IrPdO2 (R-3m) by PET-OMAD-S (machine-learned potential) => unit cell volume (hexagonal axes) 149.1 Å³, number of atoms in the cell 12
CuAu-ordered Ga2PAs by DFT-PBE => unit cell volume 90.38 Å³, number of formula units Z 1, volume per atom 22.59 Å³
SnCdSeTe (R3m) by DFT-PBEsol => unit cell volume (hexagonal axes) 319.4 Å³, number of atoms in the cell 12, volume per atom 26.61 Å³
SrPu2S4 (Cmcm) by r²SCAN+rVV10 => unit cell volume (Z = 4) 720.2 Å³
Sn3Ge4S7 (C2/m) by DFT-PBE => unit cell volume 619.8 Å³, number of atoms in the cell 28
MnPt3Ga2 (P-3m1) by OFR2 (remark: not the ground state) => unit cell volume 88.11 Å³, number of atoms in the cell 6
CoSn3PO4 (R3m) by r²SCAN+rVV10 => unit cell volume (hexagonal axes) 382.6 Å³, number of formula units Z 3
In5Ga3P8 (R3m) by DFT-r2SCAN => unit cell volume (hexagonal axes) 1137 Å³, number of formula units Z 3
CeVO4 (P2/c) by DFT-r2SCAN => unit cell volume (12 atoms) 143.6 Å³
Nb2CoNi3 (P63/mmc) by SevenNet-l3i5 (machine-learned potential) => unit cell volume (Z = 2) 155.0 Å³
CdPb (R-3m) by MACE-MPA-0 (machine-learned potential) => unit cell volume (hexagonal axes) 169.0 Å³, number of atoms in the cell 6, volume per atom 28.17 Å³
MgAgNiAl (F-43m) by DFT-r2SCAN => unit cell volume (16 atoms) 234.6 Å³
CoAuIn4 (P4/mmm) by DFT-r2SCAN => unit cell volume (6 atoms) 128.4 Å³
WSeS (P-6m2) by PBE+D3(BJ) => unit cell volume 223.3 Å³, number of formula units Z 4
γ-TiCu (P4/nmm) by PET-MAD-S 1.6 (machine-learned potential) => unit cell volume 56.55 Å³, number of atoms in the cell 4, volume per atom 14.14 Å³
Ta2SeS5 (P21/m) by vdW-DF3-opt2 => unit cell volume (16 atoms) 307.5 Å³
CdZn2Te3 (P31m) by Stillinger-Weber (force field) => unit cell volume (Z = 2) 361.4 Å³
VCu3 (P63/mmc) by DFT-HSE06 (remark: not the ground state) => unit cell volume (Z = 2) 105.7 Å³
Tl6SI4 (P4/mnc) by r²SCAN+rVV10 => unit cell volume 801.9 Å³, number of formula units Z 2
WC-type TaN by DFT-PBE => unit cell volume 21.91 Å³, number of atoms in the cell 2
Ti6NiBi2 (P-62m) by PET-OMat-S (machine-learned potential) => unit cell volume (Z = 1) 167.3 Å³
Ni3B (Pnma) by r²SCAN-L => unit cell volume 149.8 Å³, number of atoms in the cell 16, volume per atom 9.360 Å³
CuMg3O4 (Pm-3m) by DFT-HSE06 => unit cell volume 74.64 Å³, number of formula units Z 1
HfSe5 (Cmcm) by r²SCAN+rVV10 => unit cell volume (24 atoms) 623.8 Å³
K7YIrTa7O24 (P1) by r²SCANh => unit cell volume 502.8 Å³, number of formula units Z 1
Rb3K5Be8O12 (P1) by r²SCAN+rVV10 => unit cell volume (28 atoms) 398.4 Å³, volume per atom 14.23 Å³
SrBe2N2 (I4/mcm) by DFT-r2SCAN => unit cell volume (Z = 4) 237.7 Å³
CoNiAl2 (P4/mmm) by EAM (force field) => unit cell volume (4 atoms) 46.32 Å³
CsCl-type RuSi by DFT (LDA) => unit cell volume (2 atoms) 24.22 Å³
AuI (P4/nmm) by optB86b-vdW => unit cell volume 116.4 Å³, number of formula units Z 2, volume per atom 29.11 Å³
HfNb2Ir9 (P-3m1) by DFT-r2SCAN => unit cell volume 179.7 Å³, number of atoms in the cell 12
Nb3Pd2 (I4/mmm) by DFT-PBEsol => unit cell volume (10 atoms) 161.5 Å³